Calculated properties

| crystal | space group | system | lab value | method | remark | result |
|---|---|---|---|---|---|---|
| C₃H₇N₄Cl | C2/c | - | - | r2SCAN+SOC | - | energy separation of the spin-split valence bands 0.00 meV; VB spin-splitting coefficient α 0.00 eV Å; conduction-band spin splitting 0.00 meV; conduction-band spin-splitting coefficient α 0.00 eV Å |
| cubic strontium titanate | - | - | C44 = 121.5 GPa (cubic, single crystal, 298 K) | AM05 | - | elastic tensor component C33 340 GPa; elastic tensor component C44 114 GPa; elastic tensor component C66 114 GPa |
| lanthanum(III) selenide (La₂Se₃) | C2/m | - | - | DFT (PBEsol) | - | compression modulus 36 GPa |
| P63/mmc Zr(10-10) on P4/nmm WO3(001) | - | - | - | r2SCAN+rVV10 | this method failed a lab check: work of separation | W_sep 3.44 J m⁻² |
| rock salt cadmium oxide | - | Cu incorporated on the Cd sublattice, 1-in-16 replacement | - | DFT (PBEsol) | - | substitutional energy 1.77 eV |
| Cl12 Cu1 Mn5 | C2/m | - | - | r2SCAN+U+rVV10 | - | mean atoms-in-molecules (AIM) charge on Cu 1.03 e; mean atoms-in-molecules (AIM) charge on Mn 1.45 e; mean atoms-in-molecules (AIM) charge on Cl -0.69 e |
| As4 Cu1 Ni3 Sr2 | P-4m2 | - | - | DFT (r2SCAN) | - | interband part of Im ε(ω) at a photon energy of 0.5 eV 59; interband part of Im ε(ω) at a photon energy of 0.75 eV 46; interband part of Im ε(ω) at a photon energy of 1 eV 32; interband part of Im ε(ω) at a photon energy of 1.25 eV 16; interband part of Im ε(ω) at a photon energy of 1.5 eV 12; interband part of Im ε(ω) at a photon energy of 2 eV 5.7 |
| Pd5SnGe | P4/mmm | - | - | SCAN | - | calculated energy gap 0.00 eV |
| amorphous Zn48Hf26Sn16Ga10 oxide | - | - | - | DFT (r2SCAN) | a learned potential made the glass | total dielectric constant (electronic + ionic) 15.382 |
| Ta4ZnC2P | P-6m2 | - | - | hybrid DFT (HSE06) | - | mean atomic volume 13.9 Å^3/atom |
| Co4 Fe5 Ge1 | R-3m | - | - | DFT (r2SCAN) | - | mean formation energy of a set of vacancies 1.31 eV |
| Tl3Pu3TiS8 | R-3m | - | - | r2SCAN+rVV10 shifted to the HSE06 gap | - | calculated energy difference ΔE (absorption onset minus band gap) 0.04 eV; direct absorption edge (α = 10 μm⁻¹) 1.65 eV; direct absorption coefficient at 589 nm 12 per μm; η_max of an ideal 0.5 μm thick solar cell (direct transitions only) 32.6 % |